Simulation summary

DFT-r2SCAN run on Nb₂CAs MAX phase finished: principal EFG component V_zz at the As site = -4.58 ×10²¹ V/m², asymmetry parameter of the electric field gradient at As = 0.00, abs(C_Q) for As = 34.4 MHz, highest nuclear quadrupole resonance frequency of arsenic = 17.2 MHz